HSE06+D3(BJ) predicts that C9H14I6N2O4 (P21) has a calculated band gap of 3.14 eV.